Computed values

| Formula | Space group | Functional | Plasma frequency [eV] | Rms Fermi velocity [×10⁵ m/s] | Resistivity times mean free path [×10⁻¹⁶ Ω m²] | Lowest plasma frequency [eV] | Highest plasma frequency [eV] | Resistivity times mean free path along best axis [×10⁻¹⁶ Ω m²] |
|---|---|---|---|---|---|---|---|---|
| orthorhombic Cu9 Ni4 Sc11 | Cmmm, No. 65 | r2SCAN meta-GGA | 3.62 | 3.50 | 14.2 | 2.78 | 4.58 | 10.0 |
| monoclinic As4 Hf2 Ni1 Pd3 Ti1 | Pm, No. 6 | r2SCAN meta-GGA | 0.82 | 1.98 | 157 | 0.44 | 1.10 | 85.3 |